Calculated properties

With r²SCAN+U and HSE06, we obtain for NiCoMnF6 (P42nm) (remark: signs depend on the cell's orientation) a piezoelectric tensor component e15 of -0.02 C/m², a piezoelectric tensor component e31 of -0.01 C/m² and a piezoelectric tensor component e33 of 0.00 C/m².
Calculations on monoclinic Ba2GeSi3O10 (P21, No. 4) with r2SCAN meta-GGA (remark: signs depend on the cell's orientation) yield a piezoelectric tensor component e14 of 0.01 C/m², a piezoelectric tensor component e16 of 0.02 C/m², a piezoelectric tensor component e21 of 0.01 C/m², a piezoelectric tensor component e22 of -0.04 C/m², a piezoelectric tensor component e23 of -0.02 C/m² and a piezoelectric tensor component e25 of 0.03 C/m².
With r2SCAN meta-GGA, we obtain for BaAsO3 (P1) (remark: signs depend on the cell's orientation) a piezoelectric tensor component e11 of 0.76 C/m², a piezoelectric tensor component e12 of 0.70 C/m², a piezoelectric tensor component e13 of 0.27 C/m², a piezoelectric tensor component e14 of 0.12 C/m², a piezoelectric tensor component e15 of -0.04 C/m² and a piezoelectric tensor component e16 of 0.03 C/m².
With r2SCAN meta-GGA, we obtain for orthorhombic AGS (remark: signs depend on the cell's orientation) a piezoelectric tensor component e15 of 0.15 C/m², a piezoelectric tensor component e24 of 0.16 C/m², a piezoelectric tensor component e31 of 0.20 C/m², a piezoelectric tensor component e32 of 0.17 C/m² and a piezoelectric tensor component e33 of -0.30 C/m².
With r2SCAN meta-GGA, we obtain for ZrTi2O6 (P1) (remark: signs depend on the cell's orientation) a piezoelectric tensor component e21 of 0.00 C/m², a piezoelectric tensor component e22 of 0.14 C/m², a piezoelectric tensor component e23 of 0.02 C/m², a piezoelectric tensor component e24 of 0.00 C/m², a piezoelectric tensor component e25 of 0.28 C/m² and a piezoelectric tensor component e26 of -0.21 C/m².
With r²SCAN+rVV10 and r²SCAN, we obtain for BeCN2 (Cm) (remark: signs depend on the cell's orientation) a piezoelectric tensor component e31 of -0.04 C/m², a piezoelectric tensor component e32 of -0.44 C/m², a piezoelectric tensor component e33 of 0.07 C/m² and a piezoelectric tensor component e35 of -0.02 C/m².
With r2SCAN meta-GGA, we obtain for orthorhombic Sn2(PO4)Cl (tin(II) chloride phosphate) (Ama2, No. 40) (remark: signs depend on the cell's orientation) a piezoelectric tensor component e15 of 0.12 C/m², a piezoelectric tensor component e24 of -0.45 C/m², a piezoelectric tensor component e31 of 0.08 C/m², a piezoelectric tensor component e32 of -0.45 C/m² and a piezoelectric tensor component e33 of -0.85 C/m².
With r2SCAN meta-GGA, we obtain for monoclinic Ga2Mg2BaN4 (Cm, No. 8) (remark: signs depend on the cell's orientation) a piezoelectric tensor component e31 of 0.09 C/m², a piezoelectric tensor component e32 of -0.37 C/m², a piezoelectric tensor component e33 of 0.23 C/m² and a piezoelectric tensor component e35 of 0.00 C/m².